Calculated properties

Calculations on a random alloy of Sr$_2$V$_{0.5}$Fe$_{0.5}$O$_4$ (I4/mmm) with HSE06 hybrid DFT yield a calculated energy gap of 1.9 eV.

Calculations on a Bi dopant on a Nb site (BiNb) in amorphous Nb$_2$O$_5$ (site-averaged) with HSE06 hybrid DFT (remark: this method missed its lab check; a learned potential made the glass; only 2 of 6 sites gave a value) yield a vertical level position in the gap measured from E$_V$, charge change -3 to -2 of 2.67 eV and an E$_{CBM}$ − ε$_{vert}$(-3→-2) of 1.65 eV.

With r2SCAN+rVV10 with HSE06 band edges, we obtain for a fcc Pd (100) contact to orthorhombic LaScO$_3$ (100) (remark: this method failed a lab check: a barrier's change between two metals on one substrate) a φ$_{Bn}$ of 2.86 eV and a φ$_{Bp}$ of 2.98 eV.

Calculations on Al3 Ga1 S2 Se2 (Cm) with SCAN+rVV10 yield a direction-averaged hole mass m$_h$ (harmonic mean) of 0.485 m₀.

With HSE06 hybrid DFT, we obtain for Ba1 Ge2 P2(100) (P4$_2$mc) (top layer half a plane of Ba, then Ge, from the bulk band edges) a surface electron affinity (EA) of 1.2 eV.

Calculations on As1 Ba1 Fe1 O1 (P4/nmm) with r2SCAN+SOC yield a Fe orbital moment for magnetization along the c axis of 0.067 μB, a m$_{orb}$(Fe) for M ∥ a of 0.069 μB and a m$_{orb}$(O) for M ∥ a of 0.003 μB.

Calculations on C20H18Fe3N4O18 (P-1) with r2SCAN+rVV10 yield a shear modulus G of 19.9 GPa, a Young's modulus of 52.1 GPa, a Poisson's ratio of 0.31, a density of 2.29 g/cc, an inverse volume compressibility of 42.2 GPa and an elastic anisotropy index Aᵁ of 3.6.

With r2SCAN meta-GGA, we obtain for Zr2VPdN (P4/mmm) an avg. Bader charge (Zr) of 1.61 e, an avg. Bader charge (V) of 0.81 e, an avg. Bader charge (Pd) of -2.01 e and an avg. Bader charge (N) of -2.01 e.

With r2SCAN meta-GGA, we obtain for Cu3 Sc1 Se3 (R$\bar{3}$) a B/G ratio of 2.14, a speed of sound (longitudinal) of 4.35 km s⁻¹, a transverse elastic wave velocity v$_t$ of 2.34 km s⁻¹, an average speed of sound of 2.61 km s⁻¹, a Debye temperature of 294 K and a theoretical minimum κ$_L$ of 0.72 W/m-K.

Calculations on Ga1 N2 S1 V4 (P$\bar{6}$m2) with r2SCAN meta-GGA yield a largest sphere-integrated spin magnetic moment of 1.24 μB and a total energy of the lowest non-AM ordering minus that of the lowest AM ordering of -5.1 meV per magnetic atom.

Calculations on Pr on Sr's site in Sr2InTaO6 (P21/c) with r2SCAN with HSE06 band edges (remark: 4f levels left out) yield a (0/+) defect level above the top of the valence band of 5.08 eV and a (0/+) defect level below the bottom of the conduction band of 0.77 eV.

Calculations on amorphous Y–Si–B–Al–O (13.2 at.% Y, 11.3 at.% Si, 7.5 at.% B, 5.7 at.% Al and 62.3 at.% O) with r2SCAN+rVV10 (remark: a learned potential made the glass; this method failed its lab check; its conductivities tend to be low) yield an Allen-Feldman thermal conductivity at 300 K of 0.738 W/m-K and a coefficient of thermal diffusivity at 300 K of 0.348 mm²/s.